Task: estimate the PBEsol+DMFT at 600 K with a fixed double counting result for HfFeAl (Cmcm) (double counting: fixed, bands: pbesol, kelvin: 600).
Answer: magnetic-ion PDOS normalized to the total DOS at the poorer DMFT gap edge (0 when the gap is absent or determined by a wide band) 0.00 % and electronic heat capacity coefficient by DMFT 16.8 mJ/(mol K²)

Q: What does PBEsol+DMFT at 600 K with a fixed double counting give for dicobalt boride (Co2B) (I4/mcm, No. 140) (double counting: fixed, bands: pbesol, kelvin: 600)?
A: The magnetic-ion PDOS normalized to the total DOS at the poorer DMFT gap edge (0 when the gap is absent or determined by a wide band) is 0.00 % and the electronic heat capacity coefficient by DMFT is 32.91 mJ/(mol K²).
As measured, Co2B (I4/mcm) has a Sommerfeld coefficient of 13.401 mJ/(mol K²).

Task: estimate the r2SCAN+DMFT at 600 K with a fixed double counting result for V2RhC (P63/mmc).
Answer: magnetic-ion PDOS normalized to the total DOS at the poorer DMFT gap edge (0 when the gap is absent or determined by a wide band) 0.00 % and electronic heat capacity coefficient by DMFT 8.64 mJ/(mol K²)

Q: What does PBEsol+DMFT at 600 K with a fixed double counting give for Ti5As3 (P6_3/mcm, No. 193)?
A: The magnetic-ion PDOS normalized to the total DOS at the poorer DMFT gap edge (0 when the gap is absent or determined by a wide band) is 0.00 % and the electronic heat capacity coefficient by DMFT is 32.08 mJ/(mol K²).

Q: What does PBEsol+DMFT at 600 K with a fixed double counting give for Gd3Ni7B2 (P6_3/mmc, No. 194)?
A: The magnetic-ion PDOS normalized to the total DOS at the poorer DMFT gap edge (0 when the gap is absent or determined by a wide band) is 0.00 % and the electronic heat capacity coefficient by DMFT is 15.1 mJ/(mol K²).

Q: What does PBEsol+DMFT at 600 K with a fixed double counting give for V2NiCuSi2 (Pmn2_1, No. 31) (double counting: fixed, bands: pbesol, kelvin: 600)?
A: The magnetic-ion PDOS normalized to the total DOS at the poorer DMFT gap edge (0 when the gap is absent or determined by a wide band) is 0.00 % and the electronic heat capacity coefficient by DMFT is 12.6 mJ/(mol K²).

Task: estimate the PBEsol+DMFT at 600 K with a fixed double counting result for Y2NiRh4B4 (Fmmm, No. 69).
Answer: magnetic-ion PDOS normalized to the total DOS at the poorer DMFT gap edge (0 when the gap is absent or determined by a wide band) 0.00 % and electronic heat capacity coefficient by DMFT 11 mJ/(mol K²)

Q: What does PBEsol+DMFT at 600 K with a fixed double counting give for La12Fe6Sb (Im-3, No. 204) (double counting: fixed, bands: pbesol, kelvin: 600)?
A: The magnetic-ion PDOS normalized to the total DOS at the poorer DMFT gap edge (0 when the gap is absent or determined by a wide band) is 0.00 % and the electronic heat capacity coefficient by DMFT is 236 mJ/(mol K²).

Q: What does r2SCAN+DMFT at 600 K with a fixed double counting give for Ta4Ni3PtB4 (Pm) (double counting: fixed, bands: r2scan, kelvin: 600)?
A: The magnetic-ion PDOS normalized to the total DOS at the poorer DMFT gap edge (0 when the gap is absent or determined by a wide band) is 0.00 % and the electronic heat capacity coefficient by DMFT is 2 mJ/(mol K²).

Task: estimate the PBEsol+DMFT at 600 K with a fixed double counting result for V2TcCo3Si2 (Pn-3m, No. 224) (double counting: fixed, bands: pbesol, kelvin: 600).
Answer: magnetic-ion PDOS normalized to the total DOS at the poorer DMFT gap edge (0 when the gap is absent or determined by a wide band) 0.00 % and electronic heat capacity coefficient by DMFT 49.6 mJ/(mol K²)

Task: estimate the PBEsol+DMFT at 600 K with a fixed double counting result for 1T-vanadium diselenide (VSe2) (P-3m1, No. 164).
Answer: magnetic-ion PDOS normalized to the total DOS at the poorer DMFT gap edge (0 when the gap is absent or determined by a wide band) 0.00 % and electronic heat capacity coefficient by DMFT 12.27 mJ/(mol K²)

Q: What does r2SCAN+DMFT at 600 K with a fixed double counting give for Y6Co3Ni (Cm) (double counting: fixed, bands: r2scan, kelvin: 600)?
A: The magnetic-ion PDOS normalized to the total DOS at the poorer DMFT gap edge (0 when the gap is absent or determined by a wide band) is 0.00 % and the electronic heat capacity coefficient by DMFT is 25 mJ/(mol K²).

Q: What does r2SCAN+DMFT at 600 K with a fixed double counting give for Ni2Pd2Au (P-3m1, No. 164) (double counting: fixed, bands: r2scan, kelvin: 600)?
A: The magnetic-ion PDOS normalized to the total DOS at the poorer DMFT gap edge (0 when the gap is absent or determined by a wide band) is 0.00 % and the electronic heat capacity coefficient by DMFT is 79.0 mJ/(mol K²).

Q: What does PBEsol+DMFT at 600 K with a fixed double counting give for Ni9S8 (Fm-3m, No. 225) (double counting: fixed, kelvin: 600)?
A: The magnetic-ion PDOS normalized to the total DOS at the poorer DMFT gap edge (0 when the gap is absent or determined by a wide band) is 0.00 % and the electronic heat capacity coefficient by DMFT is 66 mJ/(mol K²).

Task: estimate the r2SCAN+DMFT at 600 K with a fixed double counting result for Mg3VCoNi (F-43m, No. 216) (double counting: fixed, bands: r2scan, kelvin: 600).
Answer: magnetic-ion PDOS normalized to the total DOS at the poorer DMFT gap edge (0 when the gap is absent or determined by a wide band) 0.00 % and electronic heat capacity coefficient by DMFT 15.6 mJ/(mol K²)

Q: What does PBEsol+DMFT at 600 K with a fixed double counting give for LiTi2Te4 (R-3m, No. 166) (double counting: fixed, bands: pbesol, kelvin: 600)?
A: The magnetic-ion PDOS normalized to the total DOS at the poorer DMFT gap edge (0 when the gap is absent or determined by a wide band) is 0.00 % and the electronic heat capacity coefficient by DMFT is 27.3 mJ/(mol K²).